Simulation summary

We ran vdW-DF on Tl$_2$AlGaS$_4$ [I$\bar{4}$2m, No. 121] and found that its cell volume V is 447.9 Å³ and its number of atoms in the cell is 16. When Cs2S2O5 [P1] is calculated with PBEsol, the unit cell volume is 207.4 Å³ and the number of atoms in the cell is 9. When In2MnNiO6 [P21/c] is calculated with PBEsol, the conventional cell volume (20 atoms) is 204.7 Å³. We ran PBEsol+D3 on C$_{14}$H$_4$Cl$_6$N$_4$ [P$\bar{1}$, No. 2] and found that its unit cell volume (Z = 1) is 368.0 Å³ and its volume per atom is 13.14 Å³. We ran MACE-MPA-0+D3(BJ) (machine-learned potential) on YIn$_2$AlO$_6$ [R3, No. 146] and found that its unit-cell volume (hexagonal axes) is 365.8 Å³ and its number of atoms in the cell is 30. When Mo$_5$Pt$_3$ [Cmmm, No. 65] is calculated with r2SCAN+SOC, the conventional cell volume (16 atoms) is 244.1 Å³. When Ba2BiSbS6 [Fm-3m] is calculated with PET-OMat-S (machine-learned potential), the unit cell volume is 1110 Å³, the number of formula units Z is 4 and the volume per atom is 27.75 Å³. When Ta$_2$Ge [I4/mmm, No. 139] is calculated with MS-B86bl, the volume of the unit cell (Z = 2) is 101.0 Å³ and the volume per atom is 16.83 Å³. We ran r2SCANh on TlCuO [Pnma, No. 62] and found that its volume of the conventional unit cell is 240.2 Å³ and its number of formula units Z is 4. We ran PBE on BaClBr [P4/nmm, No. 129] and found that its volume of the conventional unit cell is 198.5 Å³ and its number of atoms in the cell is 6. We ran PBEsol on Mg$_2$HgZnTe$_4$ [Cm, No. 8] and found that its volume of the unit cell is 514.6 Å³ and its number of formula units Z is 2. We ran r2SCAN on Ba3InSb4Y [Pnnm, orthorhombic] and found that its conventional cell volume (Z = 4) is 1384 Å³ and its volume per atom is 38.44 Å³. When Pb$_2$SnS$_2$Te [P$\bar{3}$m1, No. 164] is calculated with PBEsol, the volume of the conventional unit cell is 163.9 Å³, the number of atoms in the cell is 6 and the volume per atom is 27.32 Å³. When NaNb$_3$O$_6$ [C2/m, No. 12] is calculated with r2SCAN, the conventional cell volume is 278.8 Å³ and the number of atoms in the cell is 20. When Au4Cu5Sn3 [P3m1] is calculated with LDA, the unit cell volume is 190.2 Å³ and the number of formula units Z is 1. When Ga$_4$N$_3$Sb [P3m1, No. 156] is calculated with PBEsol, the conventional cell volume is 119.8 Å³ and the number of atoms in the cell is 8. We ran PBEsol on InBPSb [P3m1, No. 156] and found that its cell volume V is 85.87 Å³ and its number of formula units Z is 1. We ran optB88-vdW on ScIr$_2$Hf [Fm$\bar{3}$m, No. 225] and found that its volume of the unit cell (Z = 4) is 274.4 Å³. We ran r2SCAN+U on double perovskite La$_2$NiTiO$_6$ and found that its unit cell volume is 244.0 Å³ and its number of formula units Z is 2. We ran WC on SrZn2Al2 [I4/mmm] and found that its unit cell volume is 201.2 Å³ and its number of formula units Z is 2. When Zr$_4$RuSi$_4$ [C2/m, No. 12] is calculated with r2SCAN, the volume of the conventional unit cell (18 atoms) is 308.7 Å³ and the volume per atom is 17.15 Å³. We ran SevenNet-0 (machine-learned potential) on MgY2Ge2 [P4/mbm] and found that its unit cell volume is 226.7 Å³ and its number of atoms in the cell is 10. We ran r2SCAN+rVV10 on K$_4$Pu$_3$SbS$_8$ [R$\bar{3}$m, No. 166] and found that its cell volume (hexagonal axes) is 1272 Å³ and its number of formula units Z is 3. When ScTi$_2$Fe$_3$ [P4/mmm, No. 123] is calculated with PBEsol, the conventional cell volume (Z = 1) is 78.20 Å³. When HfZr [P4/mmm, No. 123] is calculated with r2SCAN, the cell volume is 45.64 Å³ and the number of atoms in the cell is 2. When Sm$_4$GaSbS$_9$ [Aea2, No. 41] is calculated with revPBE, the unit-cell volume (120 atoms) is 2879 Å³. We ran PBEsol on DyFeO3 [Pnma] and found that its volume of the unit cell (Z = 4) is 218.6 Å³ and its volume per atom is 10.93 Å³. When In$_2$SeS [R3m, No. 160] is calculated with rev-vdW-DF2, the unit-cell volume (hexagonal axes) is 337.9 Å³ and the number of atoms in the cell is 12. We ran r2SCAN on Zr$_3$Ni$_4$As$_4$ [I$\bar{4}$2m, No. 121] and found that its volume of the unit cell (22 atoms) is 383.0 Å³. We ran MACE-MPA-0 (machine-learned potential) on MnFe$_2$Ni$_2$ [P4/mmm, No. 123] (remark: doubtful: it relaxed to a cell whose proportions differ from the given one's by over 8%) and found that its conventional cell volume (10 atoms) is 113.7 Å³. We ran PET-OMAD-S (machine-learned potential) on orthorhombic NiGe [Pnma, No. 62] and found that its cell volume V (Z = 4) is 104.8 Å³ and its volume per atom is 13.10 Å³. We ran rev-vdW-DF2 on GaGe$_2$SbSe$_5$ [P3m1, No. 156] and found that its cell volume V is 211.8 Å³ and its number of atoms in the cell is 9.